Computed values

We ran r²SCAN+rVV10 on Hf-Al-O glass (cation ratio Hf:Al = 61:39) (remark: a learned potential made the glass) and found that its mass per unit volume is 7.558 g/cc, its elastic modulus is 151.498 GPa, its ⟨CN_cation⟩ is 5.653, its mean bond length is 2.008 angstrom and its E_form is -3.546 eV atom⁻¹.
We ran r²SCAN+rVV10 on amorphous As29Ge23S24Se24 (remark: a learned potential made the glass) and found that its mass per unit volume is 3.993 g/cc, its elastic modulus is 23.0 GPa, its mean coordination number is 2.73, its mean bond length is 2.374 angstrom and its E_form is -0.116 eV atom⁻¹.
When ZrSn2O6 (P21/c) is calculated with r²SCAN+rVV10, the crystal density is 6.45 g/cc, the decomposition energy ΔEd (compound minus competing phases) is 24 meV/atom and the cohesive energy Ec is 5.88 eV atom⁻¹.
We ran r²SCAN+rVV10 on Hf-Mg-O glass (cation ratio Hf:Mg = 67:33) (remark: a learned potential made the glass) and found that its mass per unit volume is 7.998 g/cc, its elastic modulus is 145.220 GPa, its ⟨CN_cation⟩ is 5.902, its mean bond length is 2.089 angstrom and its E_form is -3.525 eV atom⁻¹.
When amorphous As39Ge27Se34 is calculated with r²SCAN+rVV10 (remark: a learned potential made the glass), the mass per unit volume is 4.699 g/cc, the elastic modulus is 29.125 GPa, the mean coordination number is 2.923, the mean bond length is 2.450 angstrom and the E_form is -0.035 eV atom⁻¹.
We ran DFT-r2SCAN on WMoO6 (No. 38) and found that its crystal density is 5.53 g/cc, its decomposition energy ΔEd (compound minus competing phases) is 7 meV/atom and its cohesive energy Ec is 6.01 eV atom⁻¹.
We ran r²SCAN+rVV10 on amorphous Ga24Se76 (remark: a learned potential made the glass) and found that its volumetric mass density is 4.47 g/cc.
When Y2MnIr2 (No. 71) is calculated with DFT-r2SCAN, the crystal density is 10.10 g/cc, the decomposition energy ΔEd (compound minus competing phases) is -46 meV/atom, the cohesive energy Ec is 5.93 eV atom⁻¹ and the D(EF) is 0.64 per eV per atom.